With PET-OMat-S (machine-learned potential), we obtain for tetragonal LaPd4Al2 in #139 a cell volume V of 246.7 Å³, a number of formula units Z of 2 and a volume per atom of 17.62 Å³.
With LAK, we obtain for NbN in Fm-3m a unit cell volume of 88.41 Å³ and a number of atoms in the cell of 8.
Calculations on monoclinic Zr3VN in #12 with DFT (PBEsol) yield a unit cell volume (20 atoms) of 343.5 Å³.
Calculations on tetragonal SrCu2 in #141 with HSE06 hybrid DFT yield a volume of the unit cell (12 atoms) of 277.5 Å³.
Calculations on monoclinic sodium azide with r2SCAN meta-GGA yield a unit cell volume (Z = 2) of 110.3 Å³.
Calculations on orthorhombic Ca3Fe2CuO8 in #47 with DFT (PBEsol) yield a unit-cell volume of 153.2 Å³ and a number of formula units Z of 1.
With r²SCAN+rVV10, we obtain for monoclinic InGaBr4 in #13 a unit-cell volume of 795.6 Å³ and a number of atoms in the cell of 24.
With EAM (force field), we obtain for tetragonal Ag5Cu in #123 a unit cell volume of 98.32 Å³, a number of atoms in the cell of 6 and a volume per atom of 16.39 Å³.
With r²SCAN+rVV10, we obtain for orthorhombic TlPbTeI in #40 a cell volume (16 atoms) of 578.7 Å³.
With DFT (PBE), we obtain for K2Te in Fm-3m a volume of the conventional unit cell (12 atoms) of 557.9 Å³ and a volume per atom of 46.49 Å³.
Calculations on tetragonal CaCu2GeS4 in #121 with PET-OMat-S+D3(BJ) (machine-learned potential) yield a conventional cell volume of 314.7 Å³ and a number of formula units Z of 2.
With HSE06 hybrid DFT, we obtain for ZrNbMnFe in F-43m a cell volume of 237.3 Å³ and a number of formula units Z of 4.
With r²SCAN+D3(BJ)-ATM+SOC, we obtain for Rh3Ag2Sb in P-3m1 a volume of the unit cell (6 atoms) of 93.83 Å³.
Calculations on orthorhombic Sn2CSi5 in #35 with r2SCAN meta-GGA yield a unit cell volume (16 atoms) of 326.0 Å³.
With r2SCAN meta-GGA, we obtain for scheelite-type barium tungstate in #88 a unit cell volume of 403.9 Å³, a number of formula units Z of 4 and a volume per atom of 16.83 Å³.
Calculations on monoclinic HfTa5C6 in #12 with r2SCAN meta-GGA yield a cell volume V of 271.0 Å³ and a number of formula units Z of 2.
Calculations on cubic Ti2TaAl in #225 with r2SCAN meta-GGA yield a conventional cell volume of 266.8 Å³ and a number of atoms in the cell of 16.
Calculations on AlTe in Fm-3m with PET-OMAD-S (machine-learned potential) yield a volume of the conventional unit cell of 193.0 Å³, a number of formula units Z of 4 and a volume per atom of 24.13 Å³.
Calculations on langasite-type CNGS with HSE06 hybrid DFT yield a cell volume V of 284.3 Å³, a number of atoms in the cell of 23 and a volume per atom of 12.36 Å³.
With DFT-LDA, we obtain for Ni9ZnBi2 in P4/mmm a volume of the conventional unit cell (12 atoms) of 146.7 Å³.
With PET-OMat-S+D3(BJ) (machine-learned potential), we obtain for 1T-hafnium diselenide in #164 a volume of the unit cell (Z = 1) of 72.80 Å³.
Calculations on monoclinic lithium disilicate in #14 with r2SCAN meta-GGA yield a volume of the unit cell (36 atoms) of 389.2 Å³.
With HSE06+D3, we obtain for tetragonal GaAlP2 in #122 a cell volume V of 317.0 Å³ and a number of formula units Z of 4.
Calculations on orthorhombic Mg3HgS4 in #25 with DFT (PBEsol) yield a volume of the conventional unit cell of 185.6 Å³ and a number of formula units Z of 1.